Simulation summary

FrNiI₃ (#194) by r2SCAN+U+rVV10 → electron mass (in the ab plane) 3.6 m_e, electron mass (along c) 9.6 m_e
Ba₂Ni₂ClF₇ (#11) by r2SCAN+U → electron mass (at 3° from c) 10 m_e, electron mass (along b) 13 m_e
Li₂NiSiO₄ (#7) by r2SCAN+U → electron mass (at 13° from the normal to the bc plane) 7.5 m_e
C15H16AgN3O3S (P-1) by r2SCAN+rVV10 → electron mass (at 10° from b) 1.9 m_e, electron mass (at 8° from the normal to the ab plane) 5.0 m_e, electron mass (at 16° from the normal to the bc plane) 10 m_e
CsPmIn2Br6 (R3) by r2SCAN+rVV10 → electron mass (in the ab plane) 1.9 m_e, electron mass (along c) 1.7 m_e
Cu3(TeO3)Cl3 (P-1) by r2SCAN meta-GGA → electron mass (at 16° from [10−1]) 6.3 m_e, electron mass (at 18° from the normal to the ac plane) 11 m_e, electron mass (at 20° from a) 13 m_e
K₃PuO₄ (#65) by r2SCAN meta-GGA → electron mass (along b) 25 m_e
(NH4)4(CO3)(HCO3)2·H2O (Fmm2) by r2SCAN+rVV10 → electron mass (along b) 0.62 m_e, electron mass (along c) 0.63 m_e, electron mass (along a) 0.70 m_e
(O2)ZrF5 (Cmmm) by r2SCAN+rVV10 → electron mass (along b) 1.3 m_e, electron mass (along c) 7.5 m_e, electron mass (along a) 26 m_e
TiP₂O₇ (#14) by r2SCAN meta-GGA → electron mass (along b) 2.0 m_e, electron mass (at 7° from a) 3.6 m_e, electron mass (at 7° from the normal to the ab plane) 8.3 m_e
C₈H₂O₄Cl₄ (#14) by r2SCAN+rVV10 → electron mass (along b) 6.6 m_e, electron mass (along a) 7.3 m_e
BaSe2 (C2/m) by r2SCAN+rVV10 → electron mass (along c) 0.081 m_e, electron mass (normal to the bc plane) 1.7 m_e, electron mass (along b) 5.9 m_e